DFT-r2SCAN predicts that AlPt2 (space group Fm-3m) has a unit cell volume (Z = 4) of 192.6 Å³.
DFT-r2SCAN gives chalcopyrite CuGaTe2 (space group I-42d) a unit cell volume (16 atoms) of 437.2 Å³.
MACE-MPA-0+D3(BJ) (machine-learned potential) gives TiHfPb2O6 (space group P4/mmm) a unit cell volume of 132.8 Å³ and a number of formula units Z of 1.
DFT-r2SCAN predicts that VZr6Te2 (space group P-62m) has a unit cell volume (9 atoms) of 195.4 Å³.
DFT-r2SCAN predicts that Hf4BN3 (space group C2/m) has a unit cell volume (16 atoms) of 194.7 Å³ and a volume per atom of 12.17 Å³.
PBE+U predicts that CrIrSr4O8 (space group Cmmm) has a unit cell volume of 392.0 Å³ and a number of atoms in the cell of 28.
DFT-r2SCAN gives BeLiGe (space group P4/nmm) a unit cell volume of 84.96 Å³, a number of atoms in the cell of 6 and a volume per atom of 14.16 Å³.
DFT-r2SCAN gives SnSc8Sb5 (space group I-4) a unit cell volume (28 atoms) of 662.5 Å³.
SevenNet-0 (machine-learned potential) gives InFe3 (space group P63/mmc) a unit cell volume (8 atoms) of 114.3 Å³.
HSEsol predicts that Ca3WO6 (space group P21/c) has a unit cell volume of 250.4 Å³, a number of formula units Z of 2 and a volume per atom of 12.52 Å³.
DFT-PBEsol predicts that Zn4AsP7 (space group P1) has a unit cell volume of 237.3 Å³, a number of atoms in the cell of 12 and a volume per atom of 19.78 Å³.
DFT-r2SCAN gives ZnHg2Pb2Te5 (space group I-4m2) a unit cell volume of 771.2 Å³ and a number of formula units Z of 2.
HSEsol predicts that ScCuSe2 (space group P3m1) has a unit cell volume (4 atoms) of 81.96 Å³ and a volume per atom of 20.49 Å³.
rigid-ion Morse (force field) predicts that GeSiO4 (space group C2/m) has a unit cell volume of 426.2 Å³, a number of atoms in the cell of 48 and a volume per atom of 8.880 Å³.
DFT-PBE predicts that Zn2SeTe (space group P3m1) has a unit cell volume of 106.0 Å³ and a number of formula units Z of 1.
PET-OMat-S (machine-learned potential) gives RbPbRhF6 (space group F-43m) a unit cell volume of 564.3 Å³, a number of formula units Z of 4 and a volume per atom of 15.68 Å³.
DFT-PBEsol gives tetragonal PbTiO3 (space group P4mm) a unit cell volume of 63.39 Å³, a number of atoms in the cell of 5 and a volume per atom of 12.68 Å³.
DFT-r2SCAN gives CoSeS (space group Pmn21) a unit cell volume of 95.09 Å³, a number of formula units Z of 2 and a volume per atom of 15.85 Å³.
PW91 gives BaAu2 (space group P6/mmm) a unit cell volume of 86.89 Å³ and a number of atoms in the cell of 3.
PBE+D4 predicts that NiAs-type MgTe (space group P63/mmc) has a unit cell volume of 105.0 Å³ and a number of formula units Z of 2.
DFT-r2SCAN predicts that SnIn2Ti (space group Pmma) has a unit cell volume of 731.2 Å³ and a number of atoms in the cell of 32.
DFT-PBEsol predicts that Hf5CuSn3 (space group P63/mcm) has a unit cell volume (18 atoms) of 358.6 Å³.
MACE-MPA-0 (machine-learned potential) predicts that chalcopyrite GaCuSe2 (space group I-42d) has a unit cell volume (Z = 4) of 363.2 Å³.
BEEF-vdW predicts that Co4Sc2BCSi2 (space group Amm2) has a unit cell volume of 230.7 Å³ and a number of formula units Z of 2.
B3LYP predicts that CrB-type YSi has a unit cell volume of 177.0 Å³ and a number of formula units Z of 4.
DFT-r2SCAN predicts that Ta3Mo2Rh (space group Cmmm) has a unit cell volume of 196.2 Å³, a number of formula units Z of 2 and a volume per atom of 16.35 Å³.
HISS gives CuCd7 (space group Cmmm) a unit cell volume (16 atoms) of 333.9 Å³.
r2SCAN+rVV10 predicts that AlTl2NaF6 (space group Fm-3m) has a unit cell volume of 560.8 Å³, a number of formula units Z of 4 and a volume per atom of 14.02 Å³.
SevenNet-0 (machine-learned potential) predicts that TaYCdSrO6 (space group F-43m) has a unit cell volume (40 atoms) of 576.5 Å³.
DFT-r2SCAN predicts that Cu4RbSe4 (space group Cmmm) has a unit cell volume of 444.2 Å³, a number of formula units Z of 2 and a volume per atom of 24.68 Å³.
PET-OMAD-S (machine-learned potential) gives Ba3S2Te (space group P-3m1) a unit cell volume (Z = 1) of 209.5 Å³.
SevenNet-0 (machine-learned potential) predicts that TaYO4 (space group P-4m2) has a unit cell volume of 69.63 Å³ and a number of formula units Z of 1.